DFT results

When Tl4K3RbBr8 (R-3m) is calculated with r2SCAN+rVV10, the ⟨q_Bader⟩(Rb) is 0.83 e, the ⟨q_Bader⟩(K) is 0.84 e, the ⟨q_Bader⟩(Tl) is 0.67 e and the ⟨q_Bader⟩(Br) is -0.75 e. We ran DFT (r2SCAN) on MgSrSi3 (I-4m2) and found that its ρ × λ parallel to the c axis is 24.01 10⁻¹⁶ Ω m². When Rb3As2Br6Cl3 (P-3m1) is calculated with r2SCAN+rVV10, the energy spacing of the two uppermost valence bands is 0.76 eV. We ran DFT (r2SCAN) on IrAl (P3m1) (on the lattice of NiAl) and found that its density of states within about 0.2 eV of the Fermi energy is 0.461 states/eV per atom, its direction-averaged Drude plasma frequency is 5.773 eV, its ħω_p,ab is 6.351 eV, its c-axis Drude plasma frequency is 4.396 eV, its direction-averaged resistivity scaling figure of merit (ρ_0λ) is 9.289 10⁻¹⁶ Ω m² and its resistivity–mean free path product in the basal plane is 7.638 10⁻¹⁶ Ω m². We ran PET-MAD-S 1.6 (machine-learned potential) on PbSnSTe (P21/m) and found that its E_form is -0.47 eV atom⁻¹. We ran GW (G₀W₀@r2SCAN) on Ga2PbO4 (Ama2) and found that its theoretical energy band gap is 5.60 eV. We ran r2SCAN shifted to the HSE06 gap on dissakisite-(La) (CaLaMgAl2Si3O13H) and found that its direct absorption onset at α = 1 μm⁻¹ is 7.30 eV, its theoretical optical absorption onset relative to E_g is 0.38 eV, its direct absorption onset at α = 10 μm⁻¹ is 7.66 eV, its α at 589 nm (direct transitions only) is 0.00 per μm and its theoretical maximum power conversion efficiency of a 0.5 μm thick solar cell from direct absorption is 0.0 %. When BaCeO3(010) with a K2MgH4(001) overlayer is calculated with r2SCAN+rVV10, the work of interfacial separation is 0.42 J/m^2, the shortest nearest-neighbour distance across the interface is 2.66 angstrom and the interface dipole is -0.10 eV.